Calculated properties

Q: What does GFN1-xTB (tight binding) give for ordered GaP0.8As0.2 (#119)?
A: The unit cell volume is 455.4 Å³ and the number of atoms in the cell is 20.

Task: estimate the r2SCAN result for L12 NbCo3 (Pm-3m).
Answer: unit cell volume (4 atoms) 46.73 Å³

Task: estimate the PBE result for GdFeO3-type SRO.
Answer: unit cell volume (Z = 4) 248.4 Å³

Task: estimate the PBEsol result for Ti2Nb3MoC4 (#156).
Answer: unit cell volume 124.3 Å³ and number of atoms in the cell 10

Q: What does rVV10 give for Sn2GeS5Se (#156)?
A: The unit cell volume (9 atoms) is 207.6 Å³.

Q: What does MACE-MPA-0 (machine-learned potential) give for LaLuCu2O2Te2 (#99)?
A: The unit cell volume (8 atoms) is 156.7 Å³.

Task: estimate the LDA result for Zr4PbGe (#74).
Answer: unit cell volume (24 atoms) 496.3 Å³

Q: What does r²SCAN+rVV10 give for C10H10MnN4O10 (#14)?
A: The unit cell volume (Z = 2) is 660.8 Å³ and the volume per atom is 9.440 Å³.

Q: What does MACE-MPA-0 (machine-learned potential) give for ZrHf3O8 (#65)?
A: The unit cell volume is 309.3 Å³ and the number of formula units Z is 2.

Q: What does SevenNet-l3i5 (machine-learned potential) give for NaCl-type hafnium carbide?
A: The unit cell volume (Z = 4) is 100.6 Å³.

Q: What does rMS-RPBEl give for Ca3InO (#221)?
A: The unit cell volume (Z = 1) is 121.4 Å³.

Q: What does PBEsol give for Cd4ZnSe5 (#166)?
A: The unit cell volume (hexagonal axes) is 646.6 Å³, the number of formula units Z is 3 and the volume per atom is 21.55 Å³.